DFT results

- GaN channel with an a-La₀.₈Dy₀.₂O₁.₅ dielectric: r2SCAN with hybrid band edges (remark: a learned potential made the glass; 4f levels left out) hole injection barrier -0.002 eV
- GaN channel with an a-Sc₀.₅Zr₀.₅O₁.₅N₀.₁₇ dielectric: r2SCAN with hybrid band edges (remark: a learned potential made the glass) hole injection barrier 0.571 eV
- Ta3Ga on amorphous HfO2: r2SCAN with HSE06 band edges (remark: a learned potential made the glass; doubtful) φ_Bp 3.97 eV
- a-Al₂O₃ covered by crystalline HfMoC₂, with 4.5 O/nm² at the interface: r2SCAN with HSE06 band edges (remark: a learned potential made the glass; doubtful) φ_Bp 4.19 eV
- a-HfSiO₄ covered by largely disordered TlW: r2SCAN with HSE06 band edges (remark: a learned potential made the glass; doubtful) φ_Bp 4.505 eV
- a-Al₂O₃ covered by Os₃Zn: r2SCAN with HSE06 band edges (remark: a learned potential made the glass; doubtful) φ_Bp 4.056 eV
- a-ZrO₂ covered by largely disordered Zr₃Cd, with 7 O/nm² at the interface: r2SCAN with HSE06 band edges (remark: a learned potential made the glass; doubtful) φ_Bp 4.197 eV
- epitaxial Gd2O3 on Si(111): r2SCAN with HSE06 band edges (remark: this method failed its lab check; 4f levels left out) hole injection barrier 2.25 eV, barrier from the valence band of the semiconductor to the conduction band of the insulator 3.07 eV
- a-Al₂O₃ covered by crystalline W₃TaC₄, with 7 O/nm² at the interface: r2SCAN with HSE06 band edges (remark: a learned potential made the glass; doubtful) φ_Bp 3.824 eV
- a-Al₂O₃ covered by crystalline IrPt: r2SCAN with HSE06 band edges (remark: a learned potential made the glass; doubtful) φ_Bp 3.068 eV
- film of rhombohedral MoB₂(01-12) on rhombohedral Bi₂Se₃(0001): r2SCAN+rVV10 with HSE06 band edges (remark: this method failed a lab check: a barrier's change between two metals on one substrate) φ_Bp 0.90 eV
- NbTa on amorphous Al2O3: r2SCAN with HSE06 band edges (remark: a learned potential made the glass; doubtful) φ_Bp 4.60 eV